DFT results

| compound | symmetry | system | method | remark | result |
|---|---|---|---|---|---|
| ThLi2K2S4 | C2/m | potassium-site barium (Ba(K)), 1 in 8 | hybrid DFT (HSE06) | doubtful: the k-mesh, or the interpolation on it, may be too coarse | calculated widest gap near the Fermi level 2.793 eV; net spin moment of the cell 0.500 μB; largest spin moment on one atom 0.040 μB |
| γ-Zn3(PO4)2 | P21/c | holes | r2SCAN + SOC | - | Seebeck coefficient at 900 K (doping 1e+18 per cm³) 793 μV/K; Seebeck coefficient at 900 K (doping 1e+19 per cm³) 595 μV/K; Seebeck coefficient at 900 K (doping 1e+20 per cm³) 397 μV/K; Seebeck coefficient at 900 K (doping 1e+21 per cm³) 204 μV/K |
| huntite-type YGa3B4O12 | - | electrons | r2SCAN + SOC | - | Seebeck coefficient at 300 K (doping 1e+18 per cm³) -434 μV/K; Seebeck coefficient at 300 K (doping 1e+19 per cm³) -244 μV/K; Seebeck coefficient at 300 K (doping 1e+20 per cm³) -120 μV/K; Seebeck coefficient at 300 K (doping 1e+21 per cm³) -50 μV/K |
| Y2MnPt3Si4 | P-4m2 | - | HSE12s | - | volume 16.6 Å³/atom |